Compound; Space group; Method; Result
La4Bi2N; I4/mmm; r2SCAN+rVV10; "E_hull 71 meV per atom; cohesive energy 5.03 eV per atom; density of states at the Fermi level 0.57 per eV per atom; γ_bare 9.38 mJ/(mol K²); ρ 7.77 g cm⁻³; DFT+SOC formation energy -1.180 eV per atom"
Au3In2Ga; C2/c; r²SCAN; "E_hull 60 meV per atom; cohesive energy 3.18 eV per atom; density of states at the Fermi level 0.39 per eV per atom; γ_bare 5.46 mJ/(mol K²); ρ 11.72 g cm⁻³; DFT+SOC formation energy -0.199 eV per atom"
Ba2NiRhZn6; R-3m; r²SCAN; "E_hull 2 meV per atom; cohesive energy 2.62 eV per atom; density of states at the Fermi level 0.40 per eV per atom; γ_bare 9.4 mJ/(mol K²); ρ 6.44 g cm⁻³"
YZr5Zn6; Immm; r²SCAN; "E_hull 32 meV per atom; cohesive energy 3.75 eV per atom; density of states at the Fermi level 0.54 per eV per atom; γ_bare 15.2 mJ/(mol K²); ρ 6.85 g cm⁻³"
Sc4PdAu3; Pmmm; r²SCAN; "E_hull 7 meV per atom; cohesive energy 4.68 eV per atom; density of states at the Fermi level 0.62 per eV per atom; γ_bare 11.68 mJ/(mol K²); ρ 9.58 g cm⁻³; DFT+SOC formation energy -0.891 eV per atom"
Sr3LaMg4; P4/mmm; r²SCAN; "E_hull 39 meV per atom; cohesive energy 2.08 eV per atom; density of states at the Fermi level 0.85 per eV per atom; γ_bare 16.00 mJ/(mol K²); ρ 2.91 g cm⁻³"
BaRu2AsP; I4mm; r²SCAN; "E_hull 0.0 meV per atom; cohesive energy 5.13 eV per atom; density of states at the Fermi level 0.34 per eV per atom; γ_bare 4.00 mJ/(mol K²); ρ 7.15 g cm⁻³"
Y5GeP4; I4/m; r²SCAN; "E_hull 66 meV per atom; cohesive energy 5.43 eV per atom; density of states at the Fermi level 0.37 per eV per atom; γ_bare 8.7 mJ/(mol K²); ρ 4.56 g cm⁻³"
Au4Ga4Sn3; Immm; r²SCAN; "E_hull 101 meV per atom; cohesive energy 3.24 eV per atom; density of states at the Fermi level 0.39 per eV per atom; γ_bare 10.1 mJ/(mol K²); ρ 10.6 g cm⁻³; DFT+SOC formation energy -0.088 eV per atom"
BaIr2As2; C2/c; r²SCAN; "E_hull 24 meV per atom; cohesive energy 5.13 eV per atom; density of states at the Fermi level 0.30 per eV per atom; γ_bare 3.60 mJ/(mol K²); ρ 10.01 g cm⁻³; DFT+SOC formation energy -0.716 eV per atom"
TiV2Si2; P4/mbm; r²SCAN; "E_hull 76 meV per atom; cohesive energy 5.32 eV per atom; density of states at the Fermi level 0.35 per eV per atom; γ_bare 4.10 mJ/(mol K²); ρ 5.05 g cm⁻³"
Ca2Ag6Ga3; P-62m; r²SCAN; "E_hull 77 meV per atom; cohesive energy 2.93 eV per atom; density of states at the Fermi level 0.40 per eV per atom; γ_bare 10.4 mJ/(mol K²); ρ 6.85 g cm⁻³"
RbTl2Cu2F7; I4/mmm; r²SCAN; "E_hull 25 meV per atom; cohesive energy 3.65 eV per atom; density of states at the Fermi level 0.15 per eV per atom; γ_bare 4.3 mJ/(mol K²); ρ 6.76 g cm⁻³; DFT+SOC formation energy -2.049 eV per atom"
Pd3Au2B; Immm; r²SCAN; "E_hull 23 meV per atom; cohesive energy 4.39 eV per atom; density of states at the Fermi level 0.30 per eV per atom; γ_bare 4.26 mJ/(mol K²); ρ 13.56 g cm⁻³; DFT+SOC formation energy -0.168 eV per atom"
CoNi5Rh2; Pbam; r²SCAN; "E_hull 7 meV per atom; cohesive energy 4.86 eV per atom; density of states at the Fermi level 0.86 per eV per atom; γ_bare 16.24 mJ/(mol K²); ρ 10.01 g cm⁻³"
Sc4Pt5; P6_3/mcm; r²SCAN; "E_hull 91 meV per atom; cohesive energy 6.14 eV per atom; density of states at the Fermi level 0.45 per eV per atom; γ_bare 9.63 mJ/(mol K²); ρ 12.18 g cm⁻³; DFT+SOC formation energy -1.154 eV per atom"